Computed values

With r2SCAN+rVV10, we obtain for CsAgScTe3 (P21/m) a field gradient Vzz (Sc) of -1.60 ×10²¹ V/m², a field gradient's asymmetry (Sc) of 0.75, a quadrupole coupling size (Sc) of 8.49 MHz and a highest NQR line (Sc) of 1.71 MHz. Calculations on NaBeAsO4 (I-4) with r²SCAN yield a field gradient Vzz (O) of 13.0 ×10²¹ V/m², a field gradient's asymmetry (O) of 0.09, a quadrupole coupling size (O) of 8.03 MHz and a highest NQR line (O) of 2.41 MHz. With r²SCAN, we obtain for LiTl2AlCl6 (Fm-3m) a field gradient Vzz (Li) of 0.00 ×10²¹ V/m², a field gradient Vzz (Tl) of 0.00 ×10²¹ V/m², a field gradient Vzz (Al) of 0.00 ×10²¹ V/m², a field gradient Vzz (Cl) of 10.8 ×10²¹ V/m², a field gradient's asymmetry (Cl) of 0.00 and a quadrupole coupling size (Cl) of 21.3 MHz. With r²SCAN, we obtain for Cu4NiYb (F-43m) a field gradient Vzz (Yb) of 0.00 ×10²¹ V/m², a field gradient Vzz (Ni) of 0.00 ×10²¹ V/m², a field gradient Vzz (Cu) of -3.41 ×10²¹ V/m², a field gradient's asymmetry (Cu) of 0.00, a quadrupole coupling size (Cu) of 18.2 MHz and a highest NQR line (Cu) of 9.08 MHz. With r²SCAN, we obtain for Nb3GaCN (P-3m1) a field gradient Vzz (N) of -0.14 ×10²¹ V/m², a field gradient's asymmetry (N) of 0.00, a quadrupole coupling size (N) of 0.069 MHz and a highest NQR line (N) of 0.052 MHz. Calculations on FeKS3V (P21/m) with r²SCAN yield a field gradient Vzz (V) of 4.57 ×10²¹ V/m², a field gradient's asymmetry (V) of 0.37, a quadrupole coupling size (V) of 5.74 MHz and a highest NQR line (V) of 1.21 MHz. With r²SCAN, we obtain for HLiNd2O3 (Immm) a field gradient Vzz (Li) of -0.32 ×10²¹ V/m², a field gradient's asymmetry (Li) of 0.30, a quadrupole coupling size (Li) of 0.310 MHz, a highest NQR line (Li) of 0.157 MHz, a field gradient Vzz (H) of 0.24 ×10²¹ V/m² and a field gradient's asymmetry (H) of 0.17. Calculations on TiV2P (Cmcm) with r²SCAN yield a field gradient Vzz (Ti) of -1.65 ×10²¹ V/m², a field gradient's asymmetry (Ti) of 0.23, a quadrupole coupling size (Ti) of 9.86 MHz, a highest NQR line (Ti) of 2.10 MHz, a field gradient Vzz (V) of -2.71 ×10²¹ V/m² and a field gradient's asymmetry (V) of 0.77. With r²SCAN, we obtain for CTiV (P3m1) a field gradient Vzz (Ti) of 0.00 ×10²¹ V/m², a field gradient Vzz (V) of -1.20 ×10²¹ V/m², a field gradient's asymmetry (V) of 0.00, a quadrupole coupling size (V) of 1.51 MHz, a highest NQR line (V) of 0.325 MHz and a field gradient Vzz (C) of 0.08 ×10²¹ V/m². Calculations on Ba3GeSe5 (Pnma) with r2SCAN+rVV10 yield a field gradient Vzz (Ge) of 0.80 ×10²¹ V/m², a field gradient's asymmetry (Ge) of 0.29, a quadrupole coupling size (Ge) of 3.77 MHz and a highest NQR line (Ge) of 0.624 MHz. Calculations on Hf2CoAs2 (P63/mmc) with r²SCAN yield a field gradient Vzz (Hf) of -4.85 ×10²¹ V/m², a field gradient's asymmetry (Hf) of 0.00, a quadrupole coupling size (Hf) of 395 MHz, a highest NQR line (Hf) of 84.7 MHz, a field gradient Vzz (Co) of 6.37 ×10²¹ V/m² and a field gradient's asymmetry (Co) of 0.00. Calculations on CaLaCu2 (P21/m) with r²SCAN yield a field gradient Vzz (Ca) of -2.98 ×10²¹ V/m², a field gradient's asymmetry (Ca) of 0.56, a quadrupole coupling size (Ca) of 2.94 MHz, a highest NQR line (Ca) of 0.609 MHz, a field gradient Vzz (La) of 5.74 ×10²¹ V/m² and a field gradient's asymmetry (La) of 0.18. Calculations on AgAuMnO4 (Imma) with r2SCAN+U yield a field gradient Vzz (Ag) of 12.8 ×10²¹ V/m², a field gradient's asymmetry (Ag) of 0.20, a field gradient Vzz (Mn) of 8.28 ×10²¹ V/m², a quadrupole coupling size (Mn) of 66.0 MHz and a highest NQR line (Mn) of 19.7 MHz. Calculations on Ag4Au4Ga (I4/mmm) with r²SCAN yield a field gradient Vzz (Ag) of -2.52 ×10²¹ V/m², a field gradient's asymmetry (Ag) of 0.85, a field gradient Vzz (Ga) of 1.60 ×10²¹ V/m², a field gradient's asymmetry (Ga) of 0.00, a quadrupole coupling size (Ga) of 6.63 MHz and a highest NQR line (Ga) of 3.32 MHz. With r2SCAN+rVV10, we obtain for F4MgSn (C2) a field gradient Vzz (Sn) of -21.8 ×10²¹ V/m² and a field gradient's asymmetry (Sn) of 0.47. Calculations on CaMn2Sb2 (P-3m1) with r2SCAN+rVV10 yield a field gradient Vzz (Ca) of -0.12 ×10²¹ V/m², a field gradient's asymmetry (Ca) of 0.00, a quadrupole coupling size (Ca) of 0.118 MHz, a highest NQR line (Ca) of 0.025 MHz, a field gradient Vzz (Mn) of -1.13 ×10²¹ V/m² and a field gradient's asymmetry (Mn) of 0.00.